DFT results

Cl8Hg2PdRb2 [C2/m, No. 12] was studied in r2SCAN+rVV10 and r2SCAN, where its frequency of the most intense IR-active phonon equals 324 1/cm, its integrated molar absorption coefficient of the strongest IR band equals 324 km/mol, its combined IR intensity of all vibrational modes equals 955 km/mol and its maximum polar-mode LO frequency ωLO equals 345 1/cm.
Within PBEsol+U, Rh2O3(II)-type iron sesquioxide is found to have a frequency of the most intense IR-active phonon of 292 1/cm, an integrated molar absorption coefficient of the strongest IR band of 1351 km/mol, a combined IR intensity of all vibrational modes of 5851 km/mol and a maximum polar-mode LO frequency ωLO of 611 1/cm.
Within r²SCAN, O6SbTaTi [P-1, No. 2] is found to have a frequency of the most intense IR-active phonon of 659 1/cm, an integrated molar absorption coefficient of the strongest IR band of 1729 km/mol, a combined IR intensity of all vibrational modes of 15600 km/mol and a maximum polar-mode LO frequency ωLO of 897 1/cm.
Within r2SCAN and PBEsol, Al4Gd4O11 [Pm, No. 6] is found to have a frequency of the most intense IR-active phonon of 406 1/cm, an integrated molar absorption coefficient of the strongest IR band of 2277 km/mol, a combined IR intensity of all vibrational modes of 18065 km/mol and a maximum polar-mode LO frequency ωLO of 742 1/cm.
Within r2SCAN+rVV10 and r2SCAN, CaIn2Se4 [Cccm, No. 66] is found to have a frequency of the most intense IR-active phonon of 158 1/cm, an integrated molar absorption coefficient of the strongest IR band of 379 km/mol, a combined IR intensity of all vibrational modes of 1717 km/mol and a maximum polar-mode LO frequency ωLO of 245 1/cm.
Within r²SCAN, AlSiCN [P3m1] is found to have a frequency of the most intense IR-active phonon of 801 1/cm, an integrated molar absorption coefficient of the strongest IR band of 2204 km/mol, a combined IR intensity of all vibrational modes of 5041 km/mol and a maximum polar-mode LO frequency ωLO of 981 1/cm.
Within r2SCAN+U and HSE06, F6MoNaRb2 [Fm-3m, No. 225] is found to have a frequency of the most intense IR-active phonon of 473 1/cm, an integrated molar absorption coefficient of the strongest IR band of 1171 km/mol, a combined IR intensity of all vibrational modes of 1790 km/mol and a maximum polar-mode LO frequency ωLO of 537 1/cm.
Ag3BiS6Y2 [C2/m, No. 12] was studied in r²SCAN, where its frequency of the most intense IR-active phonon equals 152 1/cm, its integrated molar absorption coefficient of the strongest IR band equals 1659 km/mol, its combined IR intensity of all vibrational modes equals 6521 km/mol and its maximum polar-mode LO frequency ωLO equals 288 1/cm.
Within r2SCAN+rVV10 and r2SCAN, Hf3S8Sr2 [C2/m, No. 12] is found to have a frequency of the most intense IR-active phonon of 165 1/cm, an integrated molar absorption coefficient of the strongest IR band of 2151 km/mol, a combined IR intensity of all vibrational modes of 6945 km/mol and a maximum polar-mode LO frequency ωLO of 363 1/cm.
Within r2SCAN+rVV10 and r2SCAN, Ag(C2H6N2S)(CN) [P-1] is found to have a frequency of the most intense IR-active phonon of 3292 1/cm, an integrated molar absorption coefficient of the strongest IR band of 1997 km/mol, a combined IR intensity of all vibrational modes of 6666 km/mol and a maximum polar-mode LO frequency ωLO of 3483 1/cm.
Within r²SCAN, BiInO6Sr2 [P21/c, No. 14] is found to have a frequency of the most intense IR-active phonon of 257 1/cm, an integrated molar absorption coefficient of the strongest IR band of 948 km/mol, a combined IR intensity of all vibrational modes of 6999 km/mol and a maximum polar-mode LO frequency ωLO of 638 1/cm.
Within r2SCAN+rVV10 and r2SCAN, BFSe [R3m, No. 160] is found to have a frequency of the most intense IR-active phonon of 552 1/cm, an integrated molar absorption coefficient of the strongest IR band of 920 km/mol, a combined IR intensity of all vibrational modes of 1270 km/mol and a maximum polar-mode LO frequency ωLO of 1284 1/cm.
K3NO3 [I4cm, No. 108] was studied in r²SCAN, where its frequency of the most intense IR-active phonon equals 1230 1/cm, its integrated molar absorption coefficient of the strongest IR band equals 1089 km/mol, its combined IR intensity of all vibrational modes equals 2589 km/mol and its maximum polar-mode LO frequency ωLO equals 1255 1/cm.
Cs2Ge3O9Ti [P63/m, No. 176] was studied in r²SCAN, where its frequency of the most intense IR-active phonon equals 746 1/cm, its integrated molar absorption coefficient of the strongest IR band equals 3811 km/mol, its combined IR intensity of all vibrational modes equals 14327 km/mol and its maximum polar-mode LO frequency ωLO equals 891 1/cm.
Within r²SCAN, KLi4NbO5 [P-1] is found to have a frequency of the most intense IR-active phonon of 548 1/cm, an integrated molar absorption coefficient of the strongest IR band of 750 km/mol, a combined IR intensity of all vibrational modes of 7351 km/mol and a maximum polar-mode LO frequency ωLO of 816 1/cm.
Within r²SCAN, O12Se2TlV3 [P63, No. 173] is found to have a frequency of the most intense IR-active phonon of 742 1/cm, an integrated molar absorption coefficient of the strongest IR band of 7437 km/mol, a combined IR intensity of all vibrational modes of 20797 km/mol and a maximum polar-mode LO frequency ωLO of 970 1/cm.